DFT results

## Co4GaAl2Sn (Pmmm)
LDA+SOC results
total magnetic moment per atom: 0.16 μB/atom

## FeNi12Rh5 (Cmmm)
r2SCAN meta-GGA results
total magnetic moment per atom: 0.93 μB/atom

## AuInHfO₅ (P2₁/c, #14)
r2SCAN meta-GGA results
total magnetic moment per atom: 0.00 μB/atom

## Rb₂NaEuCl₆ (Fm3̄m, #225)
r2SCAN+rVV10 results
total magnetic moment per atom: 0.60 μB/atom

## KNb₈O₁₄ (Pbam, #55)
r2SCAN meta-GGA results
total magnetic moment per atom: 0.04 μB/atom

## InTaS4 (P1)
r2SCAN+rVV10 results
total magnetic moment per atom: 0.00 μB/atom

## MgMnO3 (Cmcm)
PBEsol+SOC results
remark: not the ground state
total magnetic moment per atom: 0.60 μB/atom

## CrPt₅ (P4/mmm, #123)
GGA-PBEsol results
total magnetic moment per atom: 0.07 μB/atom

## post-perovskite CaRhO₃
r2SCAN meta-GGA results
total magnetic moment per atom: 0.20 μB/atom

## ScMn₂Al₅ (I4/mmm, #139)
r2SCAN meta-GGA results
total magnetic moment per atom: 0.00 μB/atom

## Rb₂NaCrF₆ (Fm3̄m, #225), (1 1 0) facet, 11.9 Å film
r2SCAN meta-GGA results
total magnetic moment per atom: 0.30 μB/atom

## Sr₄Bi₃ (I4̄3d, #220)
GGA-PBEsol results
total magnetic moment per atom: 0.00 μB/atom

## FeCr₂V₃(PO₄)₆ (P1, #1)
r2SCAN+U results
total magnetic moment per atom: 0.08 μB/atom

## manganese aluminum (Pm3̄m, #221), +1.6% biaxial strain in the (001) plane
HSE06 hybrid DFT results
total magnetic moment per atom: 1.85 μB/atom

## Sr2BiPuO6 (C2/m)
r2SCAN meta-GGA results
total magnetic moment per atom: 0.00 μB/atom

## BiIn₂O₂F₅ (Pnma, #62)
r2SCAN+rVV10 results
total magnetic moment per atom: 0.00 μB/atom

## AlHf₆N₄ (R3̄m, #166)
GGA-PBEsol results
total magnetic moment per atom: 0.00 μB/atom

## KNi3SbO6 (C2/m)
r2SCAN+U results
remark: the magnetic order is undecided
total magnetic moment per atom: 0.18 μB/atom

## dimanganese arsenide (P4/nmm, #129)
r2SCAN+rVV10 results
remark: the magnetic order is undecided
total magnetic moment per atom: 0.33 μB/atom

## Co5RhIr4 (P-1)
r2SCAN meta-GGA results
total magnetic moment per atom: 0.00 μB/atom

## Sr₃(BO₃)As (P6₃/mmc, #194)
r2SCAN meta-GGA results
total magnetic moment per atom: 0.00 μB/atom

## Y₆CN₂ (C2/m, #12)
r2SCAN+rVV10 results
total magnetic moment per atom: 0.00 μB/atom

## ZrMnPd6 (P4/mmm), on the lattice of TaMnPd6
PBEsol+SOC results
total magnetic moment per atom: 0.52 μB/atom

## Mg₇Zr₂ (P3̄1m, #162)
r2SCAN meta-GGA results
total magnetic moment per atom: 0.27 μB/atom